DFT results

formula; space group; method; remark; result
orthorhombic Sc2Hg3In3; Pmmm; r²SCAN+rVV10; -; "unit cell volume 171.8 Å³; number of atoms in the cell 8"
tetragonal TlTi2O2; I4/mmm; r²SCAN; -; "unit cell volume 146.8 Å³; number of formula units Z 2; volume per atom 14.68 Å³"
tetragonal CrV3; P4/nmm; SevenNet-l3i5 (machine-learned potential); -; unit cell volume (Z = 2) 103.0 Å³
rhombohedral Hg3S2Se; R3m; r²SCAN+SOC; -; conventional cell volume (hexagonal axes, Z = 3) 484.1 Å³
rhombohedral ZrSiC2; R3m; SevenNet-l3i5 (machine-learned potential); -; "unit cell volume (hexagonal axes, 12 atoms) 166.9 Å³; volume per atom 13.91 Å³"
tetragonal PbHgSe2; P4/mmm; PET-OMat-S (machine-learned potential); -; "volume of the unit cell 109.5 Å³; number of atoms in the cell 4; volume per atom 27.37 Å³"
hexagonal Ti3C2Si; P63/mmc; HSE03; -; "conventional cell volume 142.1 Å³; number of formula units Z 2"
hexagonal Sc4C2SbP; P-6m2; r²SCAN-L; -; "unit-cell volume (Z = 1) 135.0 Å³; volume per atom 16.87 Å³"
InAl2AsSb2; P3m1; r²SCAN; -; "conventional cell volume 174.1 Å³; number of atoms in the cell 6"
cubic erbium arsenide; F-43m; PBE; -; "unit cell volume 272.3 Å³; number of formula units Z 4; volume per atom 34.04 Å³"
hexagonal AgNiS2; P63/mmc; PBEsol; -; "unit cell volume 135.1 Å³; number of atoms in the cell 8"
B2 iron monoaluminide; -; r²SCAN; doubtful: the cell's symmetry or starting geometry may have kept it from a lower structure; "unit cell volume 25.14 Å³; number of formula units Z 1"
monoclinic CuHgI2; P2/m; r²SCAN+rVV10; -; "unit cell volume (Z = 2) 259.8 Å³; volume per atom 32.47 Å³"
rhombohedral In3GaTe6; R3; PBEsol; -; "cell volume V (hexagonal axes) 921.4 Å³; number of atoms in the cell 30"
tetragonal Y2Si3P4O3; P-421m; SevenNet-0 (machine-learned potential); -; "cell volume (24 atoms) 442.1 Å³; volume per atom 18.42 Å³"
cubic Hg3ZnS4; P-43m; r²SCAN; -; "unit-cell volume 193.9 Å³; number of formula units Z 1; volume per atom 24.24 Å³"
Ca3SiO; Pm-3m; MACE-MPA-0 (machine-learned potential); -; "cell volume 108.3 Å³; number of atoms in the cell 5; volume per atom 21.66 Å³"
trigonal CsHf20C16Sb8; P-3m1; r²SCAN+rVV10; -; "volume of the conventional unit cell 826.2 Å³; number of formula units Z 1"
orthorhombic Dy2TiO5; Pnma; r²SCAN; -; "unit cell volume (Z = 4) 426.9 Å³; volume per atom 13.34 Å³"
cubic Co2MnSn; Fm-3m; optB86b-vdW; -; "volume of the conventional unit cell 209.6 Å³; number of formula units Z 4"
tetragonal PbLa2S4; I-42d; HSE06; -; "volume of the conventional unit cell 676.5 Å³; number of atoms in the cell 28"
trigonal WMn8Ru3; P3m1; r²SCAN; -; "unit-cell volume 153.8 Å³; number of atoms in the cell 12; volume per atom 12.82 Å³"
hexagonal gallium(II) sulfide; -; PET-OMat-S+D3(BJ) (machine-learned potential); -; unit cell volume (Z = 4) 170.6 Å³
orthorhombic Li3Ta2VO6; Cmcm; r²SCAN; -; unit cell volume (48 atoms) 434.9 Å³
cubic NaHg3; Pm-3m; PBEsol+D3(BJ); -; "cell volume V (Z = 1) 85.83 Å³; volume per atom 21.46 Å³"
monoclinic LaHfSbO6; C2; r²SCAN+rVV10; -; "unit cell volume 500.4 Å³; number of formula units Z 4; volume per atom 13.90 Å³"
rhombohedral Sn2AsTe; R3m; r²SCAN+rVV10; -; "cell volume V (hexagonal axes, 24 atoms) 727.0 Å³; volume per atom 30.29 Å³"
CsRb4I5; Immm; r²SCAN; -; "volume of the conventional unit cell 1048 Å³; number of atoms in the cell 20"
Sc8As4SbPSe2; C2/m; PET-MAD-S 1.6 (machine-learned potential); -; cell volume (32 atoms) 669.5 Å³
TaMoC2; P-3m1; PET-OMAD-S (machine-learned potential); -; "unit cell volume 43.14 Å³; number of formula units Z 1; volume per atom 10.78 Å³"
Fe2Co3Pt2Ni; Pmm2; r²SCAN; -; "cell volume V 98.64 Å³; number of formula units Z 1"
trigonal Hf2TiN3; P-3m1; PET-MAD-S 1.6 (machine-learned potential); -; "unit cell volume 65.87 Å³; number of formula units Z 1"